Calculated properties

Within PBEsol, rock-salt yttrium mononitride (temperature: 300) is found to have a relative contribution of four-phonon processes to the scattering of heat-carrying modes at 300 K, from the Boltzmann transport equation with the PBEsol functional of 7.2 % and a MFP above which phonons contribute half of κ_L at 300 K from the Boltzmann transport equation with PBEsol of 33.4 nm.